Calculated properties

r2SCAN, harmonic run on antiperovskite Ca3GeN finished: r²SCAN maximum phonon frequency ω_max = 424 cm⁻¹, r2SCAN minimum phonon frequency ω_min over cell-doubling modes (< 0 if imaginary) = 42 cm⁻¹, edge wavenumber ratio ν_high/ν_low for the first gap in the r2SCAN lattice vibration spectrum (1 in the absence of a gap) = 1, RMS displacement of Ge along one axis at 0 K (r2SCAN) = 0.0509 Å, r2SCAN Ge-projected mean phonon frequency ⟨ω⟩ = 93 cm⁻¹, germanium mean force constant ⟨F⟩ calculated with r2SCAN = 39 N/m